Computed values

Sr2VN3 (C2/c, monoclinic), N self-interstitial by r2SCAN with HSE06 band edges (remark: further charges may be stable) => zero-phonon energy for electron capture at a centre of charge +1 1.63 eV, relaxation energy E_rel (electron capture, initial charge +1) 0.55 eV, average phonon energy for electron capture in charge state +1 96 meV, classical activation energy for non-radiative electron capture by a centre of charge +1 0.53 eV, emission peak energy for radiative electron capture in charge state +1 1.08 eV, photoluminescence linewidth at room temperature for recombination of a conduction-band electron with the defect in charge state +1 0.55 eV
CsGaSe3 (P21/c, monoclinic), Cl substituting for Se, site multiplicity 4, Wyckoff letter e, coordinates 0.5 0.67 0.69 by r2SCAN+rVV10 with HSE06 band edges (remark: further charges may be stable) => zero-phonon energy for electron capture at a centre of charge +1 1.51 eV, classical activation energy for non-radiative electron capture by a centre of charge +1 0.03 eV
orthorhombic MoO3, F substituting for O, crystallographic site 4c, frac. coords. [0.09, 0.25, 0.52] by HSE06 (remark: further charges may be stable) => ZPL energy for hole capture by the 0 charge state 2.36 eV, structural relaxation energy after a defect of charge 0 captures a hole 0.57 eV, ⟨ħω⟩ (h⁺ capture, initial q = 0) 91 meV, lower limit of the Huang-Rhys parameter for hole capture at q = 0 6.3, classical barrier ΔEb for non-radiative hole capture in the 0 charge state 1.40 eV, peak emission energy Eem for hole capture at charge 0 (if radiative) 1.79 eV
K2Si2O5 (Cc, monoclinic), N substituting for O, 4a site at (0.18, 0.17, 0.32) by r2SCAN with HSE06 band edges (remark: further charges may be stable) => zero-phonon energy for electron capture at a centre of charge 0 3.73 eV, relaxation energy E_rel (electron capture, initial charge 0) 1.27 eV, average phonon energy for electron capture in charge state 0 82 meV, lower limit of the Huang-Rhys parameter for electron capture at q = 0 15.4, classical activation energy for non-radiative electron capture by a centre of charge 0 1.19 eV, emission peak energy for radiative electron capture in charge state 0 2.46 eV
BiCuOSe (P4/nmm, tetragonal), Cu-on-Bi antisite defect by r2SCAN with HSE06 band edges (remark: further charges may be stable) => ZPL energy for hole capture by the -2 charge state 0.76 eV, structural relaxation energy after a defect of charge -2 captures a hole 0.24 eV, peak emission energy Eem for hole capture at charge -2 (if radiative) 0.52 eV
K3(CO3)F (R-3c), interstitial K by r2SCAN with HSE06 band edges (remark: further charges may be stable) => ZPL energy for hole capture by the 0 charge state 5.04 eV, structural relaxation energy after a defect of charge 0 captures a hole 2.00 eV, ⟨ħω⟩ (h⁺ capture, initial q = 0) 96 meV, lower limit of the Huang-Rhys parameter for hole capture at q = 0 20.8, peak emission energy Eem for hole capture at charge 0 (if radiative) 3.04 eV
La3CuSnSe7 (P63, hexagonal), N substituting for Se, 2b site (1/3, 2/3, 0.19) by r2SCAN+rVV10 with HSE06 band edges (remark: further charges may be stable) => zero-phonon energy for electron capture at a centre of charge 0 1.60 eV, relaxation energy E_rel (electron capture, initial charge 0) 0.30 eV, average phonon energy for electron capture in charge state 0 17 meV, lower limit of the Huang-Rhys parameter for electron capture at q = 0 18.0, classical activation energy for non-radiative electron capture by a centre of charge 0 1.38 eV, emission peak energy for radiative electron capture in charge state 0 1.30 eV
La2TiO5 (Pnma, orthorhombic), Mg substituting for La, crystallographic site 4c, frac. coords. [0.1, 0.25, 0.22] by r2SCAN with HSE06 band edges (remark: further charges may be stable) => zero-phonon energy for electron capture at a centre of charge 0 3.96 eV
Cs2Ba3Cu2Sb2S10 (C2/m, monoclinic), P substituting for S, Wyckoff 8j, x = 0.06, y = 0.14, z = 0.74 by r2SCAN+rVV10 with HSE06 band edges => ZPL energy for hole capture by the -1 charge state 1.40 eV, structural relaxation energy after a defect of charge -1 captures a hole 0.40 eV, ⟨ħω⟩ (h⁺ capture, initial q = -1) 26 meV, lower limit of the Huang-Rhys parameter for hole capture at q = -1 15.6, classical barrier ΔEb for non-radiative hole capture in the -1 charge state 0.63 eV, peak emission energy Eem for hole capture at charge -1 (if radiative) 1.00 eV
Sr3SbBO3 (P63/mmc, hexagonal), O-on-Sb antisite defect by r2SCAN with HSE06 band edges => zero-phonon energy for electron capture at a centre of charge +1 1.50 eV, relaxation energy E_rel (electron capture, initial charge +1) 0.69 eV, emission peak energy for radiative electron capture in charge state +1 0.80 eV, photoluminescence linewidth at room temperature for recombination of a conduction-band electron with the defect in charge state +1 0.48 eV
Ba(AsF6)2 (P1), F vacancy, site 1a at 0.89 0.35 0.21 by r2SCAN+rVV10 with HSE06 band edges => ZPL energy for hole capture by the 0 charge state 4.22 eV, structural relaxation energy after a defect of charge 0 captures a hole 2.58 eV, peak emission energy Eem for hole capture at charge 0 (if radiative) 1.64 eV, emission FWHM at room temperature for hole capture in charge state 0 0.95 eV
Ba3Al3As5 (R-3c, rhombohedral), Co substituting for Al, site multiplicity 18, Wyckoff letter e, coordinates 0.27 0 0.25 by r2SCAN+rVV10 with HSE06 band edges => ZPL energy for hole capture by the -2 charge state 1.32 eV, structural relaxation energy after a defect of charge -2 captures a hole 0.32 eV, ⟨ħω⟩ (h⁺ capture, initial q = -2) 23 meV, lower limit of the Huang-Rhys parameter for hole capture at q = -2 14.0, classical barrier ΔEb for non-radiative hole capture in the -2 charge state 0.76 eV, peak emission energy Eem for hole capture at charge -2 (if radiative) 0.99 eV
CsCuS4 (P212121, orthorhombic), S monovacancy, 4a site at (0.18, 0.9, 0.1) by r2SCAN+rVV10 with HSE06 band edges (remark: further charges may be stable) => ZPL energy for hole capture by the -1 charge state 1.76 eV, structural relaxation energy after a defect of charge -1 captures a hole 0.68 eV, ⟨ħω⟩ (h⁺ capture, initial q = -1) 17 meV, lower limit of the Huang-Rhys parameter for hole capture at q = -1 41.2, classical barrier ΔEb for non-radiative hole capture in the -1 charge state 0.43 eV, peak emission energy Eem for hole capture at charge -1 (if radiative) 1.08 eV
1T-SnS2, Fe substituting for Sn by r2SCAN+rVV10 with HSE06 band edges (remark: further charges may be stable) => ZPL energy for hole capture by the -1 charge state 1.34 eV, structural relaxation energy after a defect of charge -1 captures a hole 0.22 eV, peak emission energy Eem for hole capture at charge -1 (if radiative) 1.12 eV, emission FWHM at room temperature for hole capture in charge state -1 0.25 eV
W2O3(PO4)2 (Pnma, orthorhombic), Cu interstitial by r2SCAN with HSE06 band edges (remark: further charges may be stable) => ZPL energy for hole capture by the +1 charge state 2.02 eV, structural relaxation energy after a defect of charge +1 captures a hole 0.82 eV, ⟨ħω⟩ (h⁺ capture, initial q = +1) 62 meV, classical barrier ΔEb for non-radiative hole capture in the +1 charge state 0.44 eV, peak emission energy Eem for hole capture at charge +1 (if radiative) 1.20 eV, emission FWHM at room temperature for hole capture in charge state +1 0.58 eV
SiSe2 (P21/c), F on Se's site, site 4e at 0.01 0.05 0.75 by r2SCAN+rVV10 with HSE06 band edges => zero-phonon energy for electron capture at a centre of charge +1 2.02 eV, classical activation energy for non-radiative electron capture by a centre of charge +1 0.02 eV
BeZnSi2As4 (I-4, tetragonal), P substituting for Si, 2d site at (0, 0.5, 0.75) by r2SCAN with HSE06 band edges => ZPL energy for hole capture by the 0 charge state 1.35 eV, structural relaxation energy after a defect of charge 0 captures a hole 0.19 eV, ⟨ħω⟩ (h⁺ capture, initial q = 0) 29 meV, lower limit of the Huang-Rhys parameter for hole capture at q = 0 6.6, classical barrier ΔEb for non-radiative hole capture in the 0 charge state 1.72 eV, peak emission energy Eem for hole capture at charge 0 (if radiative) 1.16 eV
MgMoTeO6 (P21212, orthorhombic), Mo-on-Te antisite defect by r2SCAN+rVV10 with HSE06 band edges (remark: further charges may be stable) => zero-phonon energy for electron capture at a centre of charge +2 2.38 eV, relaxation energy E_rel (electron capture, initial charge +2) 1.00 eV, average phonon energy for electron capture in charge state +2 70 meV, lower limit of the Huang-Rhys parameter for electron capture at q = +2 14.4, classical activation energy for non-radiative electron capture by a centre of charge +2 0.48 eV, emission peak energy for radiative electron capture in charge state +2 1.38 eV
ordered Ba0.25Sr0.75F2 (Pm-3m, cubic), Sr monovacancy by r2SCAN with HSE06 band edges (remark: further charges may be stable) => zero-phonon energy for electron capture at a centre of charge -1 5.56 eV, relaxation energy E_rel (electron capture, initial charge -1) 2.65 eV, average phonon energy for electron capture in charge state -1 47 meV, lower limit of the Huang-Rhys parameter for electron capture at q = -1 56.3, classical activation energy for non-radiative electron capture by a centre of charge -1 0.80 eV, emission peak energy for radiative electron capture in charge state -1 2.91 eV
orthorhombic GeS, S monovacancy by r2SCAN+rVV10 with HSE06 band edges (remark: further charges may be stable) => ZPL energy for hole capture by the -1 charge state 0.99 eV, structural relaxation energy after a defect of charge -1 captures a hole 0.46 eV, ⟨ħω⟩ (h⁺ capture, initial q = -1) 14 meV, lower limit of the Huang-Rhys parameter for hole capture at q = -1 32.4, classical barrier ΔEb for non-radiative hole capture in the -1 charge state 0.15 eV, peak emission energy Eem for hole capture at charge -1 (if radiative) 0.53 eV
ordered MgSe0.5S0.5 (R-3m, rhombohedral), Co substituting for Mg by r2SCAN with HSE06 band edges => ZPL energy for hole capture by the -1 charge state 1.89 eV, structural relaxation energy after a defect of charge -1 captures a hole 0.54 eV, ⟨ħω⟩ (h⁺ capture, initial q = -1) 27 meV, lower limit of the Huang-Rhys parameter for hole capture at q = -1 20.1, classical barrier ΔEb for non-radiative hole capture in the -1 charge state 0.84 eV, peak emission energy Eem for hole capture at charge -1 (if radiative) 1.35 eV
Sr2ScTaO6 (P21/c), V on Sc's site by r2SCAN with HSE06 band edges => zero-phonon energy for electron capture at a centre of charge +2 2.78 eV, relaxation energy E_rel (electron capture, initial charge +2) 0.86 eV, average phonon energy for electron capture in charge state +2 73 meV, lower limit of the Huang-Rhys parameter for electron capture at q = +2 11.7, classical activation energy for non-radiative electron capture by a centre of charge +2 1.08 eV, emission peak energy for radiative electron capture in charge state +2 1.92 eV
monoclinic Ba2MgSi2O7, N substituting for O, site multiplicity 4, Wyckoff letter e, coordinates 0 0.33 0.25 by r2SCAN with HSE06 band edges => zero-phonon energy for electron capture at a centre of charge 0 3.87 eV, relaxation energy E_rel (electron capture, initial charge 0) 1.32 eV, average phonon energy for electron capture in charge state 0 74 meV, lower limit of the Huang-Rhys parameter for electron capture at q = 0 18.0, emission peak energy for radiative electron capture in charge state 0 2.55 eV
cubic BaSnO3, Sn self-interstitial by HSE06 (remark: further charges may be stable) => ZPL energy for hole capture by the +3 charge state 1.58 eV, structural relaxation energy after a defect of charge +3 captures a hole 1.08 eV, ⟨ħω⟩ (h⁺ capture, initial q = +3) 53 meV, classical barrier ΔEb for non-radiative hole capture in the +3 charge state 0.06 eV